First-principles data

germanium carbide (Imm2, #44) by GFN1-xTB (tight binding) -> conventional cell volume 153.3 Å³, number of atoms in the cell 12
TiO (Fm-3m) by mBEEF -> conventional cell volume 78.01 Å³, number of formula units Z 4